Calculated properties

Crystal	Space group	Functional	Remark	Result
Ag8Al	I4/mmm	DFT (PBEsol)	without LO-TO splitting	maximum zone-center phonon frequency (no LO-TO splitting) 202 1/cm
Ca3Ni2In7	Cmmm	r2SCAN meta-GGA	-	volume per atom 24.1 Å³/atom